ZrNi4Ga3 in R-3m by DFT-r2SCAN => position of the reflectivity dip 410 nm, reflectance at the dip 38 %
MgZr₃O in Cmcm, #63 by DFT-r2SCAN => Im ε_inter at ħω = 0.5 eV 33, Im ε_inter at ħω = 0.75 eV 28, Im ε_inter at ħω = 1 eV 31, Im ε_inter at ħω = 1.25 eV 30, Im ε_inter at ħω = 1.5 eV 26, Im ε_inter at ħω = 2 eV 22
Na2PbF4 in Fd-3m by r²SCAN shifted to the HSE06 gap + SOC => n(0) 1.60, high-frequency dielectric constant 2.55, refractive index at 589 nm 1.63, νd 25, direct optical absorption onset E_onset at 1 μm⁻¹ 5.09 eV, theoretical absorption threshold measured from the band-gap energy 0.04 eV
Al₂Ga₂P₂NSb in Pmm2, #25 by PET-OMAD-S (machine-learned potential) => Voigt–Reuss–Hill shear modulus 44.78 GPa, Hill Young's modulus EH 114.2 GPa, VRH Poisson's ratio 0.275, vL (polycrystal) 5.783 km s⁻¹, transverse sound velocity vt of the polycrystalline aggregate 3.221 km s⁻¹, elastic-constant Debye temperature TD 401.5 K
Ta₆IrSn in Pm3̄, #200 by DFT-r2SCAN => reflectivity for light of wavelength 450 nm 56 %, reflectivity for light of wavelength 550 nm 65 %, reflectivity for light of wavelength 633 nm 67 %, reflectivity for light of wavelength 650 nm 66 %
Ag₄OF₂ in C2/m, #12 by DFT-r2SCAN => shortest Ag–O bond length 2.25 Å, shortest Ag–F bond length 2.32 Å
Ta₂AlC MAX phase in P6₃/mmc, #194 by DFT-r2SCAN => reflectivity for light of wavelength 450 nm 41 %, reflectivity for light of wavelength 550 nm 44 %, reflectivity for light of wavelength 633 nm 48 %, reflectivity for light of wavelength 650 nm 49 %
Au₃Cu₂Ge (110) surface in P4/mmm, #123, thickness t = 8.8 Å by HSE12+SOC (remark: doubtful) => average DOS within approximately ±0.2 eV of the Fermi level 0.237 states/eV per atom